DFT results

- RhAsS (P213): r2SCAN meta-GGA peak electromechanical coupling k² of the shear thickness mode 0.1 %, highest e$_{31}$,f under substrate clamping 0.16 C/m², maximum energy harvesting figure of merit 0.15 GPa
- SrSiO3 (P212121): r2SCAN meta-GGA peak electromechanical coupling k² of the shear thickness mode 0.6 %, highest e$_{31}$,f under substrate clamping 0.18 C/m², maximum energy harvesting figure of merit 0.38 GPa